DFT results

[r2SCAN] La5Mg4Ga (P4/mmm): energy above the hull (EAH) = 23 meV atom⁻¹, E_coh per atom = 3.16 eV/atom, total density of states (TDOS) at E_F = 0.81 per eV per atom, unenhanced Sommerfeld coefficient γ = 19.1 mJ/(mol K²), theoretical density = 4.67 g/cm³
[r2SCAN+rVV10] amorphous Al73Si27 oxide (remark: a learned potential made the glass): vibrational entropy at 300 K = 1.61 k_B per atom, energy of zero-point motion = 95.2 meV atom⁻¹
[PBEsol+DMFT] RuMn (P4/mmm, no. 123): electronic specific heat coefficient C_el/T = 21.42 mJ/(mol K²)
[r2SCAN] Sc2MoC2 (C2/c, no. 15): energy above the hull (EAH) = 0.0 meV atom⁻¹, E_coh per atom = 6.35 eV/atom, total density of states (TDOS) at E_F = 0.48 per eV per atom, unenhanced Sommerfeld coefficient γ = 5.65 mJ/(mol K²), theoretical density = 4.96 g/cm³
[r2SCAN] HfTi2Mn9 (C2/m, no. 12): E_coh per atom = 3.76 eV/atom, total density of states (TDOS) at E_F = 0.58 per eV per atom, unenhanced Sommerfeld coefficient γ = 16.4 mJ/(mol K²), theoretical density = 7.31 g/cm³, formation energy E_f calculated with spin–orbit coupling (SOC) = -0.032 eV/atom
[PBEsol+DMFT] CoPd (R-3m, no. 166): electronic specific heat coefficient C_el/T = 42.40 mJ/(mol K²)
[r2SCAN] Rb4ThO4 (C2/m, no. 12): constant-volume heat capacity at 50 K = 76.5 J/(mol K), constant-volume heat capacity at 100 K = 135.0 J/(mol K), constant-volume heat capacity at 200 K = 188.1 J/(mol K), constant-volume heat capacity at 298 K = 206.1 J/(mol K), constant-volume heat capacity at 600 K = 219.6 J/(mol K), constant-volume heat capacity at 1000 K = 222.3 J/(mol K)
[r2SCAN+U] NiScF6 (R-3, no. 148): constant-volume heat capacity at 50 K = 27.2 J/(mol K), constant-volume heat capacity at 100 K = 76.8 J/(mol K), constant-volume heat capacity at 200 K = 138.4 J/(mol K), constant-volume heat capacity at 298 K = 165.6 J/(mol K), constant-volume heat capacity at 600 K = 189.6 J/(mol K), constant-volume heat capacity at 1000 K = 196.0 J/(mol K)
[r2SCAN] La4Ag2Au5 (P2/m, no. 10): energy above the hull (EAH) = 63 meV atom⁻¹, E_coh per atom = 4.20 eV/atom, total density of states (TDOS) at E_F = 0.67 per eV per atom, unenhanced Sommerfeld coefficient γ = 17.4 mJ/(mol K²), theoretical density = 10.41 g/cm³, formation energy E_f calculated with spin–orbit coupling (SOC) = -0.704 eV/atom
[r2SCAN+rVV10] La3ZnO (Imma, no. 74): vibrational contribution to the entropy at 50 K = 38.5 J/(mol K), vibrational contribution to the entropy at 100 K = 90.5 J/(mol K), vibrational contribution to the entropy at 200 K = 161.0 J/(mol K), vibrational contribution to the entropy at 298 K = 207.0 J/(mol K), vibrational contribution to the entropy at 600 K = 292.0 J/(mol K), vibrational contribution to the entropy at 1000 K = 355.0 J/(mol K)
[r2SCAN] AgCuF3 (Imma, no. 74): energy above the hull (EAH) = 24 meV atom⁻¹, E_coh per atom = 3.43 eV/atom, total density of states (TDOS) at E_F = 0.21 per eV per atom, unenhanced Sommerfeld coefficient γ = 2.50 mJ/(mol K²), theoretical density = 6.25 g/cm³
[r2SCAN] La2Zn4InGa3 (P-4m2, no. 115): energy above the hull (EAH) = 17 meV atom⁻¹, E_coh per atom = 3.02 eV/atom, total density of states (TDOS) at E_F = 0.28 per eV per atom, unenhanced Sommerfeld coefficient γ = 6.6 mJ/(mol K²), theoretical density = 7.08 g/cm³